Calculated properties

Crystal & Space group & System & Method & Remark & Result \\
\hline
hafnon (hafnium silicate) & - & defect pair of a silicon-on-hafnium antisite and a vacant hafnium site & PBE0 & the host may rearrange around Si_Hf–v_Hf(+3); the host may rearrange around Si_Hf–v_Hf(+2) & transition level above valence band (+3/+2) 0.81 eV \\
IrO$_{6}$Sr$_{2}$Zr & P2$_{1}$/c, #14 & - & DFT-HSE06 & - & electronic permittivity 5.72; refractive index 2.39; birefringence 0.139; reflectance below the gap 0.168; electronic polarisability 19.0 Å³ per formula unit \\